Y3As2P (space group P-3m1) was studied in r²SCAN, where its Re ε$_r$ at 633 nm wavelength equals 8.1 and its imaginary relative permittivity (2nk) at 633 nm equals 10.
Within r²SCAN, CaCu$_2$Si$_2$ (space group P4/nmm, #129) is found to have a Re ε$_r$ at 633 nm wavelength of -4.7 and an imaginary relative permittivity (2nk) at 633 nm of 12.
Within r²SCAN, Sc$_2$MgSiC (space group P4/mmm, #123) is found to have a Re ε$_r$ at 633 nm wavelength of 12 and an imaginary relative permittivity (2nk) at 633 nm of 16.
Within r²SCAN, Ta$_5$Al$_3$ (space group Cmmm, #65) is found to have a Re ε$_r$ at 633 nm wavelength of 3.3 and an imaginary relative permittivity (2nk) at 633 nm of 26.
Y5HfN6 (space group C2/m) was studied in r²SCAN, where its Re ε$_r$ at 633 nm wavelength equals 3.6 and its imaginary relative permittivity (2nk) at 633 nm equals 0.31.
Mg2AuZn (space group Cmcm) was studied in r²SCAN, where its Re ε$_r$ at 633 nm wavelength equals -27 and its imaginary relative permittivity (2nk) at 633 nm equals 26.
Within r²SCAN, Hf$_3$NiRh$_2$Al$_3$ (space group P$\bar{6}$2m, #189) is found to have a Re ε$_r$ at 633 nm wavelength of 5.9 and an imaginary relative permittivity (2nk) at 633 nm of 21.
Within r²SCAN, Ag$_5$As (space group Amm2, #38) is found to have a Re ε$_r$ at 633 nm wavelength of -16 and an imaginary relative permittivity (2nk) at 633 nm of 20.
Within r²SCAN, Nb$_2$Pd$_8$Ga (space group Immm, #71) is found to have a Re ε$_r$ at 633 nm wavelength of 7.1 and an imaginary relative permittivity (2nk) at 633 nm of 34.
Within r²SCAN, TaNbSn (space group I4mm, #107) is found to have a Re ε$_r$ at 633 nm wavelength of 7.3 and an imaginary relative permittivity (2nk) at 633 nm of 25.
W5RuPt4 (space group P4/mmm) was studied in r²SCAN, where its Re ε$_r$ at 633 nm wavelength equals 1.3 and its imaginary relative permittivity (2nk) at 633 nm equals 32.
Within r²SCAN, Mg$_{14}$NiSn (space group P$\bar{6}$m2, #187) is found to have a Re ε$_r$ at 633 nm wavelength of -31 and an imaginary relative permittivity (2nk) at 633 nm of 23.
RhIrAl$_2$ (space group Fm$\bar{3}$m, #225) was studied in r²SCAN, where its imaginary relative permittivity (2nk) at 633 nm equals 15.
ZrVSn (space group I4/mmm, #139) was studied in r²SCAN, where its Re ε$_r$ at 633 nm wavelength equals 4.9 and its imaginary relative permittivity (2nk) at 633 nm equals 22.
AlCr$_2$Se$_4$ (space group Fd$\bar{3}$m, #227) was studied in r²SCAN, where its Re ε$_r$ at 633 nm wavelength equals 7.5 and its imaginary relative permittivity (2nk) at 633 nm equals 3.8.
In7Sn2 (space group P-31m) was studied in r²SCAN, where its Re ε$_r$ at 633 nm wavelength equals -42 and its imaginary relative permittivity (2nk) at 633 nm equals 19.
Sc$_5$Si$_3$ (space group P6$_3$/mcm, #193) was studied in r²SCAN, where its Re ε$_r$ at 633 nm wavelength equals 4.4 and its imaginary relative permittivity (2nk) at 633 nm equals 20.
Within r²SCAN, Ba$_2$ZnGa$_3$Ge$_4$ (space group P$\bar{4}$m2, #115) is found to have a Re ε$_r$ at 633 nm wavelength of 8.3 and an imaginary relative permittivity (2nk) at 633 nm of 24.
CaYNi2P2 (space group P-3m1) was studied in r²SCAN, where its Re ε$_r$ at 633 nm wavelength equals 3.3 and its imaginary relative permittivity (2nk) at 633 nm equals 9.5.
Within r²SCAN, Y3Sc2Cu3 (space group Immm) is found to have a Re ε$_r$ at 633 nm wavelength of -3.8 and an imaginary relative permittivity (2nk) at 633 nm of 11.
B2 TmMg (space group Pm-3m) was studied in r²SCAN, where its Re ε$_r$ at 633 nm wavelength equals -4.4 and its imaginary relative permittivity (2nk) at 633 nm equals 17.
La3Cu4Ge4 (space group Immm) was studied in r²SCAN, where its Re ε$_r$ at 633 nm wavelength equals 4.2 and its imaginary relative permittivity (2nk) at 633 nm equals 14.
CaZr5N6 (space group C2/m) was studied in r²SCAN, where its Re ε$_r$ at 633 nm wavelength equals -8.0 and its imaginary relative permittivity (2nk) at 633 nm equals 1.8.
Within r²SCAN, YRhSb (space group Pnma, #62) is found to have a Re ε$_r$ at 633 nm wavelength of 5.5 and an imaginary relative permittivity (2nk) at 633 nm of 13.
NpOs$_2$Si$_2$ (space group I4/mmm, #139) was studied in r²SCAN, where its Re ε$_r$ at 633 nm wavelength equals 3.8 and its imaginary relative permittivity (2nk) at 633 nm equals 14.
MoAuAl2 (space group P4/mmm) was studied in r²SCAN, where its Re ε$_r$ at 633 nm wavelength equals 7.1 and its imaginary relative permittivity (2nk) at 633 nm equals 18.
ZrTiIr$_2$ (space group Cmcm, #63) was studied in r²SCAN, where its Re ε$_r$ at 633 nm wavelength equals 11 and its imaginary relative permittivity (2nk) at 633 nm equals 24.
Within r²SCAN, Ce$_2$Ni$_5$Zn$_2$ (space group R$\bar{3}$m, #166) is found to have a Re ε$_r$ at 633 nm wavelength of -6.7 and an imaginary relative permittivity (2nk) at 633 nm of 26.
BaCa$_2$Au$_3$ (space group Cmmm, #65) was studied in r²SCAN, where its Re ε$_r$ at 633 nm wavelength equals -4.4 and its imaginary relative permittivity (2nk) at 633 nm equals 4.8.
Sr$_2$Au$_4$Al$_3$Ge (space group P$\bar{4}$m2, #115) was studied in r²SCAN, where its Re ε$_r$ at 633 nm wavelength equals -16 and its imaginary relative permittivity (2nk) at 633 nm equals 15.
Within r²SCAN, La$_{12}$Ni$_6$In (space group Im$\bar{3}$, #204) is found to have a Re ε$_r$ at 633 nm wavelength of -6.4 and an imaginary relative permittivity (2nk) at 633 nm of 17.
Hf4Rh7Si6 (space group Im-3m) was studied in r²SCAN, where its Re ε$_r$ at 633 nm wavelength equals 12 and its imaginary relative permittivity (2nk) at 633 nm equals 34.